Simulation summary

[r2SCAN] Mg4Pd2InGa (P-6m2): zz component of the In electric-field-gradient tensor in its principal axis system = 24.5 ×10²¹ V/m², quadrupole asymmetry parameter for indium = 0.00, In quadrupolar coupling constant C_Q (absolute value) = 457 MHz, highest-frequency In NQR line = 76.2 MHz, zz component of the Ga electric-field-gradient tensor in its principal axis system = 12.9 ×10²¹ V/m², quadrupole asymmetry parameter for gallium = 0.00